First-principles data

1. cubic BaSnO3 in No. 221: B3LYP bulk modulus 146 GPa; vs experiment: bulk modulus 146 GPa (cubic, ceramic)
2. Sr2RhPtIn4 in No. 38: r2SCAN meta-GGA bulk modulus 58 GPa